First-principles data

Task: estimate the r2SCAN meta-GGA result for TbCuGe (P63mc).
Answer: mean net atomic charge of Tb from Bader analysis 1.61 e, mean net atomic charge of Cu from Bader analysis -0.45 e and mean net atomic charge of Ge from Bader analysis -1.16 e

Q: What does r2SCAN meta-GGA give for Fe2PdAl3 (P4/mmm)?
A: The mean net atomic charge of Fe from Bader analysis is -1.69 e, the mean net atomic charge of Pd from Bader analysis is -1.66 e and the mean net atomic charge of Al from Bader analysis is 1.68 e.

Q: What does r2SCAN+rVV10 give for SrMg2BiSb (P3m1)?
A: The mean net atomic charge of Sr from Bader analysis is 1.43 e, the mean net atomic charge of Mg from Bader analysis is 1.54 e, the mean net atomic charge of Bi from Bader analysis is -2.22 e and the mean net atomic charge of Sb from Bader analysis is -2.28 e.

Q: What does r2SCAN meta-GGA give for Li3Pd4Sb (I4/mmm, No. 139)?
A: The mean net atomic charge of Li from Bader analysis is 0.85 e, the mean net atomic charge of Pd from Bader analysis is -0.73 e and the mean net atomic charge of Sb from Bader analysis is 0.38 e.

Task: estimate the r2SCAN+rVV10 result for C12H15N5O5 (P-1, No. 2).
Answer: mean net atomic charge of C from Bader analysis 0.52 e, mean net atomic charge of H from Bader analysis 0.16 e, mean net atomic charge of O from Bader analysis -0.95 e and mean net atomic charge of N from Bader analysis -0.79 e

Q: What does r2SCAN meta-GGA give for NiPt6Ga2 (C2/m, No. 12)?
A: The mean net atomic charge of Ni from Bader analysis is 0.46 e, the mean net atomic charge of Pt from Bader analysis is -0.39 e and the mean net atomic charge of Ga from Bader analysis is 0.94 e.

Task: estimate the r2SCAN+rVV10 result for CsSrCuBr4 (P2_1/m, No. 11).
Answer: mean net atomic charge of Cs from Bader analysis 0.85 e, mean net atomic charge of Sr from Bader analysis 1.60 e, mean net atomic charge of Cu from Bader analysis 0.48 e and mean net atomic charge of Br from Bader analysis -0.73 e

Task: estimate the r2SCAN meta-GGA result for Mn5Rh6In (Immm, No. 71).
Answer: mean net atomic charge of Mn from Bader analysis 0.83 e, mean net atomic charge of Rh from Bader analysis -0.79 e and mean net atomic charge of In from Bader analysis 0.62 e

Q: What does r2SCAN meta-GGA give for Sr2Ag3Al (Cm, No. 8)?
A: The mean net atomic charge of Sr from Bader analysis is 1.34 e, the mean net atomic charge of Ag from Bader analysis is -0.97 e and the mean net atomic charge of Al from Bader analysis is 0.23 e.

Q: What does r2SCAN meta-GGA give for Ba2Rh4InSn3 (P-4m2, No. 115)?
A: The mean net atomic charge of Ba from Bader analysis is 1.26 e, the mean net atomic charge of Rh from Bader analysis is -0.88 e, the mean net atomic charge of In from Bader analysis is 0.37 e and the mean net atomic charge of Sn from Bader analysis is 0.21 e.

Q: What does r2SCAN meta-GGA give for Ca2Pd3AgSn4 (P-4m2)?
A: The mean net atomic charge of Ca from Bader analysis is 1.45 e, the mean net atomic charge of Pd from Bader analysis is -0.95 e, the mean net atomic charge of Ag from Bader analysis is -0.47 e and the mean net atomic charge of Sn from Bader analysis is 0.11 e.

Task: estimate the r2SCAN meta-GGA result for Y3Cu2Au (P-3m1, No. 164).
Answer: mean net atomic charge of Y from Bader analysis 1.59 e, mean net atomic charge of Cu from Bader analysis -1.37 e and mean net atomic charge of Au from Bader analysis -2.03 e

Q: What does r2SCAN meta-GGA give for BaCaAu (Pbca, No. 61)?
A: The mean net atomic charge of Ba from Bader analysis is 0.99 e, the mean net atomic charge of Ca from Bader analysis is 1.21 e and the mean net atomic charge of Au from Bader analysis is -2.19 e.

Q: What does r2SCAN+U give for CsFeMo2O8 (P-3m1, No. 164)?
A: The mean net atomic charge of Cs from Bader analysis is 0.91 e, the mean net atomic charge of Fe from Bader analysis is 2.07 e, the mean net atomic charge of Mo from Bader analysis is 2.77 e and the mean net atomic charge of O from Bader analysis is -1.06 e.

Q: What does r2SCAN+rVV10 give for C10H2F6 (P2_1/c, No. 14)?
A: The mean net atomic charge of C from Bader analysis is 0.37 e, the mean net atomic charge of H from Bader analysis is 0.15 e and the mean net atomic charge of F from Bader analysis is -0.67 e.

Task: estimate the r2SCAN+rVV10 result for CsScP2Se7 (C2, No. 5).
Answer: mean net atomic charge of Cs from Bader analysis 0.84 e, mean net atomic charge of Sc from Bader analysis 1.79 e, mean net atomic charge of P from Bader analysis 0.53 e and mean net atomic charge of Se from Bader analysis -0.53 e

Q: What does r2SCAN+rVV10 give for C18H20MnN4O8 (P-1, No. 2)?
A: The mean net atomic charge of N from Bader analysis is -1.43 e, the mean net atomic charge of H from Bader analysis is 0.21 e, the mean net atomic charge of Mn from Bader analysis is 1.61 e, the mean net atomic charge of C from Bader analysis is 0.56 e and the mean net atomic charge of O from Bader analysis is -1.27 e.

Task: estimate the r2SCAN meta-GGA result for CsNa3P4O12·4H2O (Imm2, No. 44).
Answer: mean net atomic charge of Cs from Bader analysis 0.92 e, mean net atomic charge of Na from Bader analysis 0.90 e, mean net atomic charge of H from Bader analysis 0.61 e, mean net atomic charge of P from Bader analysis 3.85 e and mean net atomic charge of O from Bader analysis -1.50 e

Task: estimate the r2SCAN+rVV10 result for CsGd2CuS4 (Cmcm, No. 63).
Answer: mean net atomic charge of Cs from Bader analysis 0.78 e, mean net atomic charge of Gd from Bader analysis 1.91 e, mean net atomic charge of Cu from Bader analysis 0.46 e and mean net atomic charge of S from Bader analysis -1.27 e

Q: What does r2SCAN meta-GGA give for Y4NiGe8 (Pmm2)?
A: The mean net atomic charge of Y from Bader analysis is 1.66 e, the mean net atomic charge of Ni from Bader analysis is -0.58 e and the mean net atomic charge of Ge from Bader analysis is -0.76 e.

Q: What does r2SCAN meta-GGA give for La3Pd6Ag2 (Im-3m, No. 229)?
A: The mean net atomic charge of La from Bader analysis is 1.36 e, the mean net atomic charge of Pd from Bader analysis is -0.54 e and the mean net atomic charge of Ag from Bader analysis is -0.34 e.

Q: What does r2SCAN meta-GGA give for La2NiPt3Sb4 (P-4m2, No. 115)?
A: The mean net atomic charge of La from Bader analysis is 1.63 e, the mean net atomic charge of Ni from Bader analysis is -0.28 e, the mean net atomic charge of Pt from Bader analysis is -1.21 e and the mean net atomic charge of Sb from Bader analysis is 0.16 e.

Q: What does r2SCAN meta-GGA give for rocksalt CdS (Fm-3m, No. 225)?
A: The mean net atomic charge of Cd from Bader analysis is 1.03 e and the mean net atomic charge of S from Bader analysis is -1.03 e.

Q: What does r2SCAN meta-GGA give for Ir2GeSi (P2_1/m, No. 11)?
A: The mean net atomic charge of Ir from Bader analysis is -1.00 e, the mean net atomic charge of Ge from Bader analysis is 0.56 e and the mean net atomic charge of Si from Bader analysis is 1.45 e.